r²SCAN gives YbAl2S4 (space group Cccm) (for T = 300 K) a median v_g of heat-carrying phonons along the κ_max direction of 2.6 km/s and a median τ of heat-carrying phonons along the κ_max direction of 2.8 ps.
r²SCAN+rVV10 predicts that tolbachite (CuCl2) (space group C2/m) (at 300 K) has a median speed of heat-carrying phonons along the lowest-κ direction of 1.1 km/s and a median relaxation time of heat-carrying phonons along the lowest-κ direction of 13 ps.
r²SCAN+rVV10 predicts that α-MgCl2 (for T = 300 K) has a median v_g of heat-carrying phonons along the κ_max direction of 2.7 km/s and a median τ of heat-carrying phonons along the κ_max direction of 4.2 ps.
r²SCAN predicts that Ca6Co(CN2)2N3 (space group P2_12_12) (for T = 600 K) has a median phonon group velocity (heat-carrying modes) of 3.1 km/s.
r²SCAN+rVV10 gives La2TeS2 (space group Immm) (at 300 K) a median v_g of heat-carrying phonons along the κ_max direction of 1.6 km/s and a median τ of heat-carrying phonons along the κ_max direction of 8.7 ps.
r²SCAN+rVV10 gives TiGeTe6 (space group C2/m) (for T = 300 K) a median v_g of heat-carrying phonons along the κ_max direction of 1.4 km/s and a median τ of heat-carrying phonons along the κ_max direction of 11 ps.
r²SCAN+rVV10 gives Rb2Pt3S4 (space group Fmmm) (for T = 600 K) a median v_g of heat-carrying phonons along the κ_max direction of 1.3 km/s and a median τ of heat-carrying phonons along the κ_max direction of 3.6 ps.
r²SCAN+rVV10 predicts that mitrofanovite Pt3Te4 (for T = 600 K) has a median v_g of heat-carrying phonons along the κ_max direction of 1.4 km/s and a median τ of heat-carrying phonons along the κ_max direction of 12 ps.